## orthorhombic PdP₂O₆(010)/cubic InP(100) interface
r²SCAN+rVV10 results
shortest distance across: 2.18 Å

## tetragonal Ti₂N(110)/cubic ZrO₂(111) interface
r²SCAN+rVV10 results
shortest distance across: 1.90 Å
interface dipole: -0.47 eV

## trigonal SiO₂(101̄0)/monoclinic Nb₂O₅(100) interface
r²SCAN+rVV10 results
shortest distance across: 1.63 Å

## cubic ZnFe₂O₄(100)/cubic InP(100) interface
r²SCAN+rVV10 results
shortest distance across: 2.12 Å
interface dipole: 1.38 eV

## Pm-3m FeRh(100) on Fm-3m SrS(100)
r²SCAN+rVV10 results
shortest distance across: 2.70 Å
interface dipole: 1.85 eV

## cubic Al(110)/tetragonal LaCuOS(102) interface, coincidence cell 3
r²SCAN+rVV10 results
shortest distance across: 1.78 Å
interface dipole: 1.10 eV

## cubic PaN(110)/cubic TiCoSb(110) interface
r²SCAN+rVV10 results
shortest distance across: 2.06 Å
interface dipole: -1.22 eV

## P4/mbm Hf3Ge2(110) on Fm-3m NaBr(110)
r²SCAN+rVV10 results
shortest distance across: 2.72 Å
interface dipole: 2.13 eV

## hexagonal TaB₂(0001)/rhombohedral La₄Ti₃O₁₂(0001) interface
r²SCAN+rVV10 results
shortest distance across: 2.20 Å
interface dipole: 2.85 eV

## Fm-3m InTe(100) on P2/c ScTaO4(010)
r²SCAN+rVV10 results
shortest distance across: 2.29 Å
interface dipole: 0.16 eV

## P-6m2 WN(0001) on R3m MoS2(0001), fit 2
r²SCAN+rVV10 results
shortest distance across: 2.39 Å
interface dipole: 0.333 eV

## cubic MgAg(110)/monoclinic SrAl₄O₇(001) interface
r²SCAN+rVV10 results
shortest distance across: 2.00 Å

## hexagonal V₂AlC(0001)/cubic ZrO₂(111) interface, coincidence cell 2
r²SCAN+rVV10 results
shortest distance across: 1.98 Å
interface dipole: 1.35 eV

## Cmcm SrSn(111) on R-3 BaSnF6(11-20), fit 3
r²SCAN+rVV10 results
shortest distance across: 2.38 Å
interface dipole: -0.235 eV

## P4/mmm BaNb7O9(001) on F-43m ScPdSb(100)
r²SCAN+rVV10 results
shortest distance across: 2.22 Å
interface dipole: -1.00 eV

## tetragonal NbAs(001)/tetragonal MoO₂(001) interface
r²SCAN+rVV10 results
shortest distance across: 2.30 Å

## cubic InP(110)/SiO₂(100) (P4₁2₁2) interface
r²SCAN+rVV10 results
shortest distance across: 1.66 Å

## tetragonal NbGa₃(101)/rhombohedral Bi₂Se₃(0001) interface
r²SCAN+rVV10 results
shortest distance across: 2.35 Å
interface dipole: -0.59 eV

## orthorhombic YBO₃(100)/orthorhombic BaPdS₂(110) interface
r²SCAN+rVV10 results
shortest distance across: 2.54 Å

## Pm-3m TbMg(110) on C2/m Lu2Si2O7(110)
r²SCAN+rVV10 results
shortest distance across: 2.17 Å
interface dipole: 0.726 eV

## cubic CoAl(110)/cubic GaAs(110) interface
r²SCAN+rVV10 results
shortest distance across: 2.36 Å
interface dipole: 0.85 eV

## tetragonal CuBSe₂(101)/rhombohedral BiAlO₃(112̄0) interface
r²SCAN+rVV10 results
shortest distance across: 1.35 Å

## hexagonal Be(101̄1)/orthorhombic BiInO₃(100) interface, coincidence cell 3
r²SCAN+rVV10 results
shortest distance across: 1.56 Å
interface dipole: 0.634 eV

## rhombohedral Bi(011̄2)/cubic NaI(110) interface
r²SCAN+rVV10 results
shortest distance across: 3.52 Å
interface dipole: 0.145 eV

## tetragonal Ti₅Si₄(001)/tetragonal BaS₃(001) interface
r²SCAN+rVV10 results
shortest distance across: 2.32 Å
interface dipole: -0.93 eV

## cubic Pt(111)/rhombohedral Bi₂Te₃(0001) interface
r²SCAN+rVV10 results
shortest distance across: 2.52 Å

## cubic Nb₃Pt(110)/cubic InSb(110) interface
r²SCAN+rVV10 results
shortest distance across: 2.71 Å
interface dipole: -0.327 eV

## tetragonal TiAl₃(112)/cubic CdO(100) interface, coincidence cell 2
r²SCAN+rVV10 results
shortest distance across: 1.82 Å
interface dipole: 0.476 eV

## cubic Ag(100)/rhombohedral GaF₃(112̄0) interface, coincidence cell 3
r²SCAN+rVV10 results
shortest distance across: 2.43 Å
interface dipole: -1.53 eV

## I4/mmm In(001) on P-4m2 HgCdTe2(001) [zincblende (100)]
r²SCAN+rVV10 results
shortest distance across: 2.91 Å
interface dipole: -0.55 eV

## tetragonal CdSnAs₂(100)/tetragonal InGaSb₂(001) [zincblende (100)] interface, coincidence cell 3
r²SCAN+rVV10 results
shortest distance across: 2.47 Å

## cubic VN(100)/tetragonal PbClF(001) interface
r²SCAN+rVV10 results
shortest distance across: 2.64 Å
interface dipole: -0.227 eV